Calculated properties

ScCoAs2 (space group P4/nmm) by r2SCAN → magnetic polarization J 0.12 T, spin polarization ratio at the Fermi level 34 %
monoclinic Cu$_2$Au$_4$Zn$_3$ (space group C2/m) by r2SCAN → bulk elastic modulus 138 GPa